Formula	Space group	Case	Functional	Remark	Result
N8Sc4TaZr3	R-3m, rhombohedral	-	DFT-r2SCAN	-	E_f -2.00 eV atom⁻¹
BCuSe2	C2/m, monoclinic	(021) facet, outermost layer B, subsurface Se	DFT-r2SCAN	-	vacuum work function 5.30 eV
Rb2V4O9	P42/m	-	r2SCAN+U	-	atomic volume 15.9 Å3/atom
As3Ba5	P6_3/mcm, hexagonal	-	r2SCAN+rVV10	-	ρ_calc 5.13 g/cm3
MnIBr2	Cm	-	DFT-HSE06	-	theoretical bandgap energy 0.00 eV
AlFe5Ti4	P4/mmm, tetragonal	-	DFT-r2SCAN	-	net magnetization 0.00 μ_B/atom
YMg5Pd2	Immm	-	DFT-r2SCAN	-	interband imaginary permittivity ε″ at 0.5 eV 109; interband imaginary permittivity ε″ at 0.75 eV 59; interband imaginary permittivity ε″ at 1 eV 35; interband imaginary permittivity ε″ at 1.25 eV 23; interband imaginary permittivity ε″ at 1.5 eV 16; interband imaginary permittivity ε″ at 2 eV 9.0
a-Y0.9Al0.1O1.5/4H-SiC interface	-	-	r2SCAN with hybrid band edges	a learned potential made the glass	valence-band offset ΔEv (barrier for holes) 2.401 eV
Zr2CoAl3	R-3m	-	DFT-r2SCAN	-	relative change in magnetic moment per unit volumetric strain, (dM/M)/(dV/V) 1.39; incompressibility K 125 GPa
Al2P4Sr3	C2/c, monoclinic	substitutional C impurity at the P site, 8f lattice site located at 0.16, 0.08, 0.58	r2SCAN with HSE06 band edges	-	number of unpaired spins in charge state +2 1; number of unpaired spins in charge state +1 0.00; number of unpaired spins in charge state 0 1; number of unpaired spins in charge state -1 0.00
hollandite-type MnO2	-	-	r2SCAN+U	-	upper limit of the phonon spectrum 810 cm⁻¹; mean phonon frequency 448 cm⁻¹; Debye temperature from the mean phonon frequency 860 K; widest gap in the phonon density of states 36 cm⁻¹; phonon zero-point energy EZP 83.4 meV atom⁻¹; cv at 298 K 0.584 J/g·K
Ca2Pd6BSb	R-3m	-	DFT-r2SCAN	-	shortest Pd–B bond length 2.06 Å; shortest Pd–Sb bond length 2.64 Å; shortest Ca–Pd bond length 3.04 Å
Th4Si2AsSe	I4/mmm	-	r2SCAN+rVV10	-	theoretical electronic band gap Eg with SOC included 0.00 eV
Ti3Mn2Ir	P4/mmm	-	DFT-r2SCAN	-	real part of the relative permittivity at 633 nm 7.1; imaginary permittivity ε″ at 633 nm 30
BaGe2Pd	Pmmn, orthorhombic	-	DFT-r2SCAN	-	average interband contribution to Im(ε) in the 800–2500 nm range 12
CaGaIn3Ir	Pmma, orthorhombic	-	DFT-r2SCAN	-	E_f -0.46 eV atom⁻¹
Ni3Si2Zn	P6/mmm, hexagonal	-	DFT-r2SCAN	-	L* (CIELAB colour) 82; color coordinate a* 0.00; CIELAB yellow-blue coordinate b* 13; C* (CIELAB color) 13
AgCaSn2Te4	P2/m, monoclinic	-	r2SCAN+rVV10	-	real part of the relative permittivity at 633 nm 14; imaginary permittivity ε″ at 633 nm 10
perovskite CaH3Rb	-	(001)-plane biaxial strain: +1.6%	DFT-HSE06	-	ρ_calc 2.239 g/cm3; mean nearest-neighbour distance 2.465 Å; shortest Rb nearest-neighbour distance 3.219 Å; longest Rb bond length in the first coordination shell 3.255 Å; out-of-plane strain normal to (001) -0.645 %
Al3Ga3S3Se2Te	P31m, trigonal	(0001)-plane biaxial strain: -2%	HSE06+D3(BJ)	-	theoretical smallest direct gap 2.149 eV; E(ε) − E(0) 7.756 meV atom⁻¹; average in-plane stress (tensile positive) -2.750 GPa
BaLiLuO3	Cmcm, orthorhombic	-	DFT-r2SCAN	-	hole eff. mass (c direction) 2.4 m_e; mh* along a 2.4 m_e; m*h,b 3.3 m_e
InGaSb2(001) [P-4m2] [zincblende (100)]/YCuS2(100) [Pnma] heterojunction	-	-	r2SCAN+rVV10 with HSE06 band edges	-	valence band offset of InGaSb2 with respect to YCuS2 1.83 eV; conduction band offset of InGaSb2 with respect to YCuS2 -0.710 eV
Sb2SiTi5	I4/mcm, tetragonal	-	DFT-r2SCAN	-	average interband contribution to Im(ε) in the 800–2500 nm range 36
Au6Zn3Ga	P21/m	-	DFT-r2SCAN	-	ρλ along the worst axis 17.6 ×10⁻¹⁶ Ω m²
Hf2MoZn2	Cmmm, orthorhombic	(100) facet, film thickness 5.4 Å	BEEF-vdW	-	vacuum work function 4.05 eV
Pb2SeTe3Zn2	P-4m2, tetragonal	cell parameters taken from Cd2Zn2SeTe3	AK13	-	onset energy of strong light absorption (abs. coeff. 10/μm) 1.989 eV; power reflection coefficient at 589 nm 29.61 %; index of refraction n for 589 nm light 3.313; extinction coefficient κ (λ = 589 nm) 0.472; index of refraction n for 193 nm light 1.606; extinction coefficient κ (λ = 193 nm) 1.847
Co4GaTi5	P4/mmm, tetragonal	-	DFT-r2SCAN	-	magnetization 0.39 T; spin polarisation at the Fermi level 56 %
AuO2Y	R-3m, rhombohedral	holes in the valence band	r2SCAN+SOC	-	thermoelectric power at 300 K and a carrier density of 1e+18 cm⁻³ 697 μV K⁻¹; thermoelectric power at 300 K and a carrier density of 1e+19 cm⁻³ 499 μV K⁻¹; thermoelectric power at 300 K and a carrier density of 1e+20 cm⁻³ 306 μV K⁻¹; thermoelectric power at 300 K and a carrier density of 1e+21 cm⁻³ 147 μV K⁻¹
Fe5Hf4Nb	P4/mmm, tetragonal	(100)-layered antiferromagnetic order	DFT-PBEsol	-	atomic volume 14.6 Å3/atom
O9Se3Te	Cc, monoclinic	-	DFT-r2SCAN	-	5s-projected electron count per Te site in the occupied bands 0.7; mean energy of the filled tellurium 5s states measured from the valence band edge -9.98 eV; 5p-projected electron count per Te site in the occupied bands 1.3; mean energy of the filled tellurium 5p states measured from the valence band edge -5.82 eV; 4p-projected electron count per Se site in the occupied bands 2.1; mean energy of the filled selenium 4p states measured from the valence band edge -5.00 eV
S4TiZr	P2/m, monoclinic	-	rVV10	-	⟨dNN⟩ (S site, 3-fold coordination) 2.519 Å
In2MnS6Zr2	C2/m, monoclinic	-	DFT-r2SCAN	-	electron effective mass along a 0.47 m_e; conduction-band effective mass along b 1.3 m_e; effective electron mass along c* 6.5 m_e